Q: What does r²SCAN+rVV10 give for RhMo₂Te₄ in P1̄, no. 2?
A: The total magnetic moment is 0.00 μB per formula unit.

Q: What does r²SCAN give for Ti₅Mn₄Cu in P4/mmm, no. 123 (remark: the magnetic order is undecided)?
A: The total magnetic moment is 0.00 μB per formula unit.

Task: estimate the r²SCAN result for ZnIn2GeN4 in Pna21.
Answer: total magnetic moment 0.00 μB per formula unit

Task: estimate the r²SCAN result for Mn₄FeGe₃ in P6₃22, no. 182.
Answer: total magnetic moment 15.01 μB per formula unit

Task: estimate the r²SCAN result for PrRu4As12 in Im-3 (remark: 4f moments left out).
Answer: total magnetic moment 0.00 μB per formula unit

Q: What does PBEsol+SOC give for Na₂MnSnI₆ in R3, no. 146 (remark: other calculations of this phase find no net moment)?
A: The total magnetic moment is 5.00 μB per formula unit.

Q: What does r²SCAN give for Hf₃Ni₄Sb₄ in P4̄3m, no. 215?
A: The total magnetic moment is 0.00 μB per formula unit.

Task: estimate the N12 result for KVH₂Cl₂ in P4/mmm, no. 123 (remark: another spin order may be lower).
Answer: total magnetic moment 2.00 μB per formula unit